Calculated properties

C8H13NO3S (space group P21) by r²SCAN+rVV10 => hole effective mass along [100] 9.0 mₑ
IrNi5Cu4 (space group P4/mmm) by DFT (PBEsol) => mean density of states in a window of roughly ±0.2 eV centred on EF 1.386 states/eV per atom
a-O₆₀La₄₀, Mg_La by hybrid DFT (HSE06) (remark: this method failed its lab check; a learned potential made the glass) => σ[ε(0/-1)] over sites, level referenced to the VBM 0.19 eV
YNiC₂ (space group Amm2, #38) by DFT (r2SCAN) => E_f -0.4 eV/atom